Computed values

Crystal; Space group; System; observed; Method; Remark; ΔH_f [eV/atom]
SrTiF6; R-3m; -; -; rev-vdW-DF2; -; -3.71
orthorhombic cesium uranium sulfide Cs3US4; Cmmm; -; -; r²SCAN+rVV10; -; -1.55
orthorhombic ordered Sn0.75Ge0.25O2; Immm; -; -; HSE06; -; -1.65
orthorhombic silver copper sulfide AgCuS; Pnma; -; -; MACE-MPA-0 (machine-learned potential); doubtful: it relaxed to a cell whose proportions differ from the given one's by over 8%; -0.12
hexagonal intermetallic ThNiAg; P-62m; -; -; r2SCAN; -; -0.26
monoclinic Li2CdGeSe2Te2; C2; -; -; r2SCAN; -; -0.74
PtGaSb; F-43m; -; -; r2SCAN; -; -0.44
trigonal chromium manganese arsenide CrMnAs2; P-3m1; -; -; r2SCAN; -; -0.43
orthorhombic ordered Hf0.5Ti1.5MoGe2; Amm2; -; -; PET-OMat-S (machine-learned potential); -; -0.55
tetragonal Ca5Si2IF; I4/mcm; -; -; r2SCAN; -; -1.31
Ti3Mo; Amm2; -; -; SCAN; doubtful: it includes the strain energy of another functional's geometry; -0.02
SrY5Bi6; C2/m; -; -; r²SCAN+rVV10; -; -1.09
In4GaAsSb4; Imm2; -; -; LDA; -; -0.10
rhombohedral AcMo(BO3)2; R-3; -; -; r²SCAN+U; -; -2.89
monoclinic scandium niobium tin carbide Sc4Nb2Sn3C3; C2/c; -; -; r2SCAN; -; -0.75
alpha-Mn2SiO4; -; -; formation enthalpy = -2.56 eV/atom (tephroite, 298 K); PBE; -; -1.94
Mg4Rh3Ni; R-3m; -; -; LDA; -; -0.37
Co2NiAl4; R3m; -; -; HSE06; doubtful: it includes the strain energy of another functional's geometry; -0.28
hexagonal Sc6IrTeSe; P-62c; -; -; PET-MAD-S 1.6 (machine-learned potential); -; -0.99
tetragonal intermetallic MgLaZnIn2; I-4m2; -; -; PBEsol; -; -0.35
orthorhombic Zr3CSb; Cmcm; -; -; r2SCAN; -; -0.90
YNpSb2; P4/mmm; -; -; PET-OMat-S (machine-learned potential); -; -0.70
As4Te5; P21/m; -; -; HSE06+D3(BJ); -; 0.11
tetragonal CuAgZnSiTe4; I-4; -; -; HSE06; -; -0.28
BaLaAlHfO6; F-43m; -; -; HSEsol; -; -3.46
monoclinic intermetallic V2Ni6Pd; C2/m; -; -; r2SCAN; -; -0.16
orthorhombic HfSnGe2O8; Imm2; -; -; HSE06; -; -2.09
sphalerite-type CuF; -; -; -; MACE-MPA-0 (a learned potential that was trained on PBE), at its own relaxed structure and not DFT's; -; -0.78
monoclinic B4SbAsP2; Pm; (2+2) SL; -; PBEsol; -; -0.06
Pt9Zn2Sn; P4/mmm; -; -; r2SCAN; -; -0.37
scheelite-type NaSmW2O8; I-4; -; -; r²SCAN+rVV10; -; -2.77
rhombohedral actinium cobalt protactinium oxide AcCo2PaO6; R-3; -; -; r²SCAN+U; -; -2.78